First-principles data

crystal; symmetry; case; method; remark; highest phonon wavenumber at q = 0 (without LO–TO splitting) [cm-1]
tetragonal Sn4ZnMn3La2; P-4m2; -; SevenNet-l3i5 (machine-learned potential); "not the ground state; without LO-TO splitting"; 185
tetragonal SnAu2Sc2; P4/mbm; -; r2SCAN meta-GGA; "has imaginary modes; without LO-TO splitting"; 247
monoclinic V2AgTlO6; C2/c; -; r2SCAN meta-GGA; without LO-TO splitting; 936
tetragonal PbSnHf4As6; I-42m; -0.8% biaxial strain in the (100) plane; DFT (PBEsol); without LO-TO splitting; 248
rhombohedral Mo3ZrTi4C4; R3m; -; PET-MAD-S 1.6 (machine-learned potential); without LO-TO splitting; 744
tetragonal GaZn2AgSe4; I-42m; -1.2% uniaxial strain along [110]; Hartree-Fock; without LO-TO splitting; 254
monoclinic TeSe2; C2; -; rVV10; "doubtful: it relaxed to a cell whose proportions differ from the given one's by over 8%; without LO-TO splitting"; 167
rhombohedral ordered MgSn0.5Ge0.5Se3; R3; -; DFT (PBEsol); without LO-TO splitting; 257